We ran r2SCAN + spin-orbit coupling on electrons in InSbSe (space group Cm) and found that its Seebeck coefficient α for a doping density of 1e+18/cm³ at 600 K is -436 uV/K, its Seebeck coefficient α for a doping density of 1e+19/cm³ at 600 K is -247 uV/K, its Seebeck coefficient α for a doping density of 1e+20/cm³ at 600 K is -125 uV/K and its Seebeck coefficient α for a doping density of 1e+21/cm³ at 600 K is -82 uV/K.
When conduction electrons in BiAsS₃ (space group Pnma) is calculated with HSE06 + spin-orbit coupling, the Seebeck coefficient α for a doping density of 1e+18/cm³ at 600 K is -558 uV/K, the Seebeck coefficient α for a doping density of 1e+19/cm³ at 600 K is -361 uV/K, the Seebeck coefficient α for a doping density of 1e+20/cm³ at 600 K is -175 uV/K and the Seebeck coefficient α for a doping density of 1e+21/cm³ at 600 K is -50 uV/K.
We ran r2SCAN + spin-orbit coupling on electrons in Ba6OSe3S2 (space group C2/m) and found that its Seebeck coefficient α for a doping density of 1e+18/cm³ at 600 K is -586 uV/K, its Seebeck coefficient α for a doping density of 1e+19/cm³ at 600 K is -390 uV/K, its Seebeck coefficient α for a doping density of 1e+20/cm³ at 600 K is -205 uV/K and its Seebeck coefficient α for a doping density of 1e+21/cm³ at 600 K is -63 uV/K.
When holes in Ag2SnTeSe2 (space group Cmc21) is calculated with HSE06 + spin-orbit coupling, the Seebeck coefficient α for a doping density of 1e+18/cm³ at 600 K is 565 uV/K, the Seebeck coefficient α for a doping density of 1e+19/cm³ at 600 K is 375 uV/K, the Seebeck coefficient α for a doping density of 1e+20/cm³ at 600 K is 197 uV/K and the Seebeck coefficient α for a doping density of 1e+21/cm³ at 600 K is 77 uV/K.
We ran HSE06 + spin-orbit coupling on hole carriers in BeZnSi₂P₄ (space group I4̄) and found that its Seebeck coefficient α for a doping density of 1e+18/cm³ at 600 K is 653 uV/K, its Seebeck coefficient α for a doping density of 1e+19/cm³ at 600 K is 455 uV/K, its Seebeck coefficient α for a doping density of 1e+20/cm³ at 600 K is 262 uV/K and its Seebeck coefficient α for a doping density of 1e+21/cm³ at 600 K is 100 uV/K.
When hole carriers in RhGa₃ (space group P4₂/mnm) is calculated with r2SCAN + spin-orbit coupling (remark: The undoped crystal's own electrons and holes change the coefficient by 10 μV/K or more up to 10²¹ per cm³ at 300 K, up to 10²¹ at 600 K and up to 10²¹ at 900 K, and the second set's often at heavier doping and lower temperature too. Those values, of which some even have their sign reversed, hang on the overlap, and on giving electrons and holes the same relaxation time. HSE06 gives these bands no gap), the Seebeck coefficient α for a doping density of 1e+18/cm³ at 600 K is -1 uV/K, the Seebeck coefficient α for a doping density of 1e+19/cm³ at 600 K is -1 uV/K, the Seebeck coefficient α for a doping density of 1e+20/cm³ at 600 K is 2 uV/K and the Seebeck coefficient α for a doping density of 1e+21/cm³ at 600 K is 17 uV/K.
When conduction electrons in LiBaSb (space group P6₃/mmc) is calculated with r2SCAN + spin-orbit coupling (remark: The undoped crystal's own electrons and holes change the coefficient by 10 μV/K or more up to 10¹⁸ per cm³ at 900 K, and the second set's often at heavier doping and lower temperature too. Those values hang on the gap, and on giving electrons and holes the same relaxation time. r2SCAN usually makes a gap too narrow. HSE06 gives these bands a gap of 1.04 eV), the Seebeck coefficient α for a doping density of 1e+18/cm³ at 600 K is -606 uV/K, the Seebeck coefficient α for a doping density of 1e+19/cm³ at 600 K is -409 uV/K, the Seebeck coefficient α for a doping density of 1e+20/cm³ at 600 K is -220 uV/K and the Seebeck coefficient α for a doping density of 1e+21/cm³ at 600 K is -84 uV/K.
We ran r2SCAN + spin-orbit coupling on electrons in K3AlF6 (space group Fm-3m) and found that its Seebeck coefficient α for a doping density of 1e+18/cm³ at 600 K is -507 uV/K, its Seebeck coefficient α for a doping density of 1e+19/cm³ at 600 K is -311 uV/K and its Seebeck coefficient α for a doping density of 1e+20/cm³ at 600 K is -134 uV/K.
We ran r2SCAN + spin-orbit coupling on electrons in Ti3SnO7 (space group P21/m) and found that its Seebeck coefficient α for a doping density of 1e+18/cm³ at 600 K is -767 uV/K, its Seebeck coefficient α for a doping density of 1e+19/cm³ at 600 K is -569 uV/K, its Seebeck coefficient α for a doping density of 1e+20/cm³ at 600 K is -371 uV/K and its Seebeck coefficient α for a doping density of 1e+21/cm³ at 600 K is -179 uV/K.
We ran r2SCAN + spin-orbit coupling on conduction electrons in Bi₂Cu₂O₂SeS (space group P4mm) (remark: The undoped crystal's own electrons and holes change the coefficient by 10 μV/K or more up to 10¹⁹ per cm³ at 600 K and up to 10¹⁹ at 900 K, and the second set's often at heavier doping and lower temperature too. Those values hang on the gap, and on giving electrons and holes the same relaxation time. r2SCAN usually makes a gap too narrow. HSE06 gives these bands a gap of 0.82 eV) and found that its Seebeck coefficient α for a doping density of 1e+18/cm³ at 600 K is -186 uV/K, its Seebeck coefficient α for a doping density of 1e+19/cm³ at 600 K is -239 uV/K, its Seebeck coefficient α for a doping density of 1e+20/cm³ at 600 K is -134 uV/K and its Seebeck coefficient α for a doping density of 1e+21/cm³ at 600 K is -75 uV/K.
We ran r2SCAN + spin-orbit coupling on electrons in BaSr2Sb2 (space group P-3m1) and found that its Seebeck coefficient α for a doping density of 1e+18/cm³ at 600 K is -636 uV/K, its Seebeck coefficient α for a doping density of 1e+19/cm³ at 600 K is -438 uV/K, its Seebeck coefficient α for a doping density of 1e+20/cm³ at 600 K is -247 uV/K and its Seebeck coefficient α for a doping density of 1e+21/cm³ at 600 K is -95 uV/K.
When hole carriers in La₆ZnGe₂S₁₄ (space group P3) is calculated with r2SCAN + spin-orbit coupling, the Seebeck coefficient α for a doping density of 1e+18/cm³ at 600 K is 688 uV/K, the Seebeck coefficient α for a doping density of 1e+19/cm³ at 600 K is 490 uV/K, the Seebeck coefficient α for a doping density of 1e+20/cm³ at 600 K is 299 uV/K and the Seebeck coefficient α for a doping density of 1e+21/cm³ at 600 K is 142 uV/K.